Formula & Symmetry & Case & Method & Result \\
\hline
Y2CoPdC & P4/mmm & Cd substituting for Pd, 1 in 6 & HSE & energy of substitution 1.2 eV \\
V2Ti2O7 & Fd-3m & in the unit cell of Al2Ti2O7 & r²SCAN & theoretical electronic band gap 0.5 eV \\
IrSbS4 & C2/m & for T = 600 K & r²SCAN+rVV10 & cutoff frequency for 50% of the phonon heat transport 72 cm⁻¹; cutoff frequency for 90% of the phonon heat transport 136 cm⁻¹ \\
molybdenum(III) oxide (11-20) surface & R-3c & film thickness 9.3 Å & GGA-PBEsol & mean density of states in a window of roughly ±0.2 eV centred on EF 0.274 states/eV per atom \\
tantalum disulfide & P-62c & - & vdW-DF-cx & sliding energy barrier 0.19 meV/Å²; interlayer sliding barrier (at the harder gap if there are two) 0.19 meV/Å² \\
BaRhAsF & P4/nmm & - & r²SCAN & Vzz(As) -3.53 ×10²¹ V/m²; EFG asymmetry (As) 0.00; magnitude of the As quadrupole coupling constant 26.5 MHz; As NQR frequency ν_NQR (highest line) 13.3 MHz; Vzz(F) 1.34 ×10²¹ V/m²; EFG asymmetry (F) 0.00 \\
Ag5Al7 & Pm & - & AM05 & mean density of states in a window of roughly ±0.4 eV centred on EF 0.321 states/eV per atom \\
rhombohedral Sr3P2O8(01-12)/cubic PbSe(110) & - & - & r²SCAN+rVV10 with HSE06 band edges & hole barrier from Sr3P2O8 into PbSe -3.36 eV \\